Calculated properties

r2SCAN+rVV10 run on C₂₂H₂₄N₂O₆S (space group P1) finished: elastic stiffness C24 = 1.4 GPa, elastic stiffness C25 = -1.0 GPa, elastic stiffness C26 = -0.9 GPa, elastic stiffness C34 = 3.4 GPa, elastic stiffness C35 = 0.2 GPa, elastic stiffness C36 = -1.8 GPa
r2SCAN+rVV10 run on Nb₂PdTe₆ (space group P3̄1m) finished: monolayer ionization potential = 4.58 eV, ΔE_vac across an isolated layer = 0.00 eV, calculated band gap increase from bulk to freestanding monolayer = 0.00 eV, 2D magnetization M2D of a freestanding layer = 5.6 μB per nm², E_exfol = 22.1 meV Å⁻²